Calculated properties

When ZnSnF4 (space group P-1) is calculated with r²SCAN shifted to the HSE06 gap, the direct optical absorption onset E_onset at 1 μm⁻¹ is 4.79 eV, the calculated offset of the absorption onset above the band gap is 0.52 eV, the direct optical absorption onset E_onset at 10 μm⁻¹ is 5.03 eV, the direct absorption coefficient at 589 nm is 0.00 per μm and the limiting efficiency of a 0.5-micrometre-thick solar cell based on the direct absorption spectrum is 0.0 %.